Compound  Symmetry  System  Theory  Relative energy ΔE$_{RPBE}$ with respect to the trial's reported lower-energy structure [meV/atom]
LiAlO2  Pnma  compare: structure  RPBE against the same structure relaxed again  56